Compound, Space group, Theory, Result
In2GaP2As, P3m1, SevenNet-0 (machine-learned potential), volume of the conventional unit cell (Z = 1) 152.9 Å³
KFeGe₃O₈, "P1̄, no. 2", r²SCAN+U, unit cell volume 416.8 Å³; number of formula units Z 2
BaAgBiS₃ (barium silver bismuth sulfide), "P2₁/m, no. 11", r2SCAN meta-GGA, unit cell volume (Z = 2) 316.6 Å³; volume per atom 26.39 Å³
TiNbN₂ (titanium niobium nitride), "I4₁/amd, no. 141", r2SCAN meta-GGA, unit-cell volume (Z = 4) 162.6 Å³
GaAl₃Sb₄ (gallium aluminum antimonide), "I4̄2m, no. 121", DFT (PBEsol), unit cell volume 466.6 Å³; number of formula units Z 2; volume per atom 29.16 Å³
Y₂NiRh₄B₄ (yttrium nickel rhodium boride), "Fmmm, no. 69", r2SCAN meta-GGA, volume of the unit cell (Z = 4) 570.2 Å³
orthorhombic Gd₂TiO₅, -, r2SCAN meta-GGA, unit-cell volume (32 atoms) 445.1 Å³; volume per atom 13.91 Å³
Ga₂SnO₄ (gallium tin oxide), "P6̄2c, no. 190", HSE06 hybrid DFT, unit cell volume 209.2 Å³; number of atoms in the cell 14
intermetallic Y₆FeBi₂, "P6̄2m, no. 189", PET-OMat-S (machine-learned potential), unit cell volume (9 atoms) 253.2 Å³; volume per atom 28.13 Å³
intermetallic LiLa₂Ru, "Fm3̄m, no. 225", r2SCAN meta-GGA, cell volume V 385.1 Å³; number of atoms in the cell 16; volume per atom 24.07 Å³
Cu₂TlBSe₄, "I4̄, no. 82", PET-OMAD-S (machine-learned potential), unit cell volume (16 atoms) 329.8 Å³
BaZn₂MgSi₂O₈, "P3̄, no. 147", HSE06 hybrid DFT, volume of the unit cell (Z = 1) 163.6 Å³; volume per atom 11.69 Å³